{"compound": "SnSi2", "space_group": "P6_422", "method": "hybrid DFT (HSE06)", "remark": "doubtful", "N(E) within ~0.2 eV of EF [states/eV per atom]": 0.409}
{"compound": "Pd4MnNi4", "space_group": "I4/mmm", "method": "HSE12s", "N(E) within ~0.2 eV of EF [states/eV per atom]": 0.237, "spin polarisation in the vicinity of the Fermi level [%]": -16.15, "maximum local spin moment [μ_B]": 4.350}
{"compound": "CoCrN2", "space_group": "P6_3mc", "system": "with the lattice vectors of CoMoN2", "method": "DFT (LDA)", "N(E) within ~0.2 eV of EF [states/eV per atom]": 1.299, "spin polarisation in the vicinity of the Fermi level [%]": -52.72, "maximum local spin moment [μ_B]": 1.759}
{"compound": "MgScPt", "space_group": "P-62m", "system": "(10-10) surface, 18.4 Å film", "method": "hybrid DFT (HSE06)", "N(E) within ~0.2 eV of EF [states/eV per atom]": 0.545}
{"compound": "HfNiBi", "space_group": "F-43m", "system": "under biaxial strain of +1.5% in the (110) plane", "method": "SCAN", "N(E) within ~0.2 eV of EF [states/eV per atom]": 0.582, "Fermi-surface average of vF [10⁵ m/s]": 4.881}
{"compound": "IrCoNiAl3", "space_group": "Amm2", "method": "DFT (r2SCAN)", "N(E) within ~0.2 eV of EF [states/eV per atom]": 0.253, "spin polarisation in the vicinity of the Fermi level [%]": 39.29, "maximum local spin moment [μ_B]": 1.088}
{"compound": "SrPdCuZn", "space_group": "R3m", "method": "DFT (r2SCAN)", "N(E) within ~0.2 eV of EF [states/eV per atom]": 0.396, "Fermi-surface average of vF [10⁵ m/s]": 6.983, "Drude plasma energy ħω_p averaged over directions [eV]": 5.435, "Drude ħω_p (ab-plane component) [eV]": 6.312, "directionally averaged resistivity–mean free path product [10⁻¹⁶ Ω m²]": 13.70, "ρλ figure of merit for basal-plane transport [10⁻¹⁶ Ω m²]": 10.69}
{"compound": "AuLiCu2", "space_group": "P4/mmm", "method": "hybrid DFT (HSE06)", "N(E) within ~0.2 eV of EF [states/eV per atom]": 0.241, "Fermi-surface average of vF [10⁵ m/s]": 10.16, "isotropic shear modulus μ (Hill approximation) [GPa]": 36.14, "Young's modulus (Voigt–Reuss–Hill average) [GPa]": 96.15, "C11 [GPa]": 116.9, "C12 [GPa]": 73.92}
{"compound": "NbCuAl", "space_group": "Imma", "system": "with the lattice vectors of ZrCuAl", "method": "v2-sregTM", "N(E) within ~0.2 eV of EF [states/eV per atom]": 0.600}
{"compound": "CdWN2", "space_group": "P6_3/mmc", "method": "hybrid DFT (HSE06)", "N(E) within ~0.2 eV of EF [states/eV per atom]": 0.071}
{"compound": "Ti5Zr", "space_group": "Amm2", "method": "DFT (r2SCAN)", "N(E) within ~0.2 eV of EF [states/eV per atom]": 1.010}
{"compound": "BaZnGa", "space_group": "P63/mmc", "system": "on the lattice of SrZnGa", "method": "hybrid DFT (HSE06)", "remark": "doubtful: it relaxed to a cell whose proportions differ from the given one's by over 8%", "N(E) within ~0.2 eV of EF [states/eV per atom]": 0.686}